Computed values

* RbLuS2 (R-3m): r2SCAN+rVV10 mean on site force constant (Rb) 42 N/m, mean on site force constant (Lu) 138 N/m, mean on site force constant (S) 105 N/m
* NaTl2MoF6 (Fm-3m): r2SCAN+U mean on site force constant (Na) 72 N/m, mean on site force constant (Tl) 26 N/m, mean on site force constant (Mo) 442 N/m, mean on site force constant (F) 91 N/m